{"compound": "rhombohedral La2YScO6", "space_group": "R3", "method": "PBEsol+U", "calculated largest energy gap near the Fermi level [eV]": 3.835, "calculated E_LUMO − E_HOMO [eV]": 3.835}
{"compound": "tetragonal Sr2MgReO6", "space_group": "I4/m", "method": "r²SCAN", "Curie temperature T_C [K]": 284, "mean-field transition temperature T_MF [K]": 369, "Weiss constant θ [K]": 369, "magnon bandwidth [meV]": 288, "measured": "Curie-Weiss temperature -426 K (double perovskite)"}
{"compound": "PbBi2MgO8", "space_group": "P-421m", "method": "r²SCAN", "shear modulus μ [GPa]": 64, "tensile modulus [GPa]": 166}
{"compound": "ZrRhIrIn", "space_group": "I-4m2", "method": "r²SCAN", "cell volume per atom [A^3/atom]": 17}
{"compound": "rhombohedral YMgPd4Ga2", "space_group": "R-3m", "method": "r²SCAN", "free-carrier plasma frequency [eV]": 5.98, "rms Fermi velocity ⟨v_F²⟩^(1/2) [×10⁵ m/s]": 7.62, "ρλ [×10⁻¹⁶ Ω m²]": 11.1, "ω_p,min [eV]": 5.15, "max. plasma freq. [eV]": 6.36, "resistivity–mean free path product along the best axis [×10⁻¹⁶ Ω m²]": 9.80}
{"compound": "tetragonal Ca2GeB2O7", "space_group": "P-421m", "system": "(1 0 1) face, terminated by O (out of BO3) over Ca, BO2 (out of BO3) and GeO", "method": "r²SCAN", "γ_surf [J/m2]": 1.4}
{"compound": "CoSn2", "space_group": "I4/mcm", "system": "Cr substituting for Co, 1 in 8", "method": "PBEsol+DMFT", "long-time d-shell moment in the paramagnet (maximum over sites) [μ_B]": 3.099, "largest instantaneous d-shell magnetic moment [μ_B]": 3.439}
{"compound": "monoclinic hafnium dioxide", "system": "vacancy-assisted diffusion of substitutional Zr on Hf sites, charge state -4", "method": "HSE06", "migration barrier E_m in the [0 0 1] direction [eV]": 3.24, "energy of the highest saddle point for an impurity jump [eV]": 2.08}
{"compound": "triclinic In5SnSb3Te", "space_group": "P1", "system": "under uniaxial strain of -1.2% in the [010] direction", "method": "PBEsol", "lowest q = 0 optical phonon frequency ν_opt (minus sign if imaginary) [cm-1]": 43.56}
{"compound": "trigonal La3PtGa5O14", "space_group": "P321", "method": "r²SCAN", "hole effective mass m_h* in the (001) plane [m_0]": 25, "hole effective mass along the c axis [m_0]": 1.1}
{"compound": "monoclinic RhTeS", "space_group": "P21/c", "method": "r²SCAN", "CIELAB lightness L*": 74, "colour parameter a*": 0.00, "CIELAB yellow-blue coordinate b*": -2, "C* (CIELAB color)": 2}
{"compound": "CdCl2 on SnSe2", "method": "r2SCAN+rVV10", "E_bind [meV/Å²]": 10.1, "vdW gap width [Å]": 3.44, "interface dipole barrier [eV]": -0.0575}